Simulation summary

Calculations on a β-W(111)/gallium(II) sulfide (0001) stack with r2SCAN+rVV10 yield a minimum interfacial distance of 2.43 Å and an interface dipole of 0.03 eV. With r2SCAN+rVV10, we obtain for Fm-3m Ir(100) on Pnma Sb2Se3(100) a minimum interfacial distance of 2.37 Å and an interface dipole of 0.51 eV.